DFT results

1T-TiSe2 (space group #164) by DFT-LDA => cell volume (3 atoms) 59.20 Å³
PuInSr2O6 (space group #14) by r2SCAN+U => cell volume (20 atoms) 291.2 Å³, volume per atom 14.56 Å³
Hf3N4 (space group #166) by DFT (PBEsol) => cell volume (hexagonal axes) 247.5 Å³, number of formula units Z 3
TaWO7Cl (space group #2) by r2SCAN+rVV10 => unit cell volume (Z = 2) 281.2 Å³, volume per atom 14.06 Å³
MgSc6VN8 (space group Fm-3m) by r2SCAN meta-GGA => unit cell volume (Z = 4) 697.6 Å³
CoMn4GeB2 (space group #140) by revTPSS => volume of the conventional unit cell 326.1 Å³, number of atoms in the cell 32
AuNa4TeO6 (space group #12) by r2SCAN meta-GGA => cell volume (Z = 2) 302.9 Å³, volume per atom 12.62 Å³
Ga3Sc10Sb3 (space group #38) by r2SCAN meta-GGA => unit-cell volume (Z = 2) 700.8 Å³
MgCa2Se3 (space group #71) by LAK => conventional cell volume 296.6 Å³, number of formula units Z 2
L12 ZrPt3 (space group Pm-3m) by r2SCAN meta-GGA => cell volume 65.04 Å³, number of atoms in the cell 4
V2NbWC3 (space group #160) by HSE06 hybrid DFT => cell volume (hexagonal axes, 21 atoms) 221.7 Å³
AuBa2P (space group #160) by HSE06 hybrid DFT => unit-cell volume (hexagonal axes) 451.2 Å³, number of formula units Z 3, volume per atom 37.60 Å³
C54 TiSi2 (space group Fddd) by MACE-MPA-0 (machine-learned potential) => unit cell volume 335.9 Å³, number of atoms in the cell 24
CaF2-type Al2Pt by PET-OMat-S (machine-learned potential) => unit cell volume 211.5 Å³, number of atoms in the cell 12, volume per atom 17.63 Å³
Sc2BiLaO6 (space group #156) by SevenNet-l3i5 (machine-learned potential) => unit cell volume 139.6 Å³, number of atoms in the cell 10
SiC (space group #25) by r2SCAN meta-GGA => cell volume V 86.85 Å³, number of atoms in the cell 8, volume per atom 10.86 Å³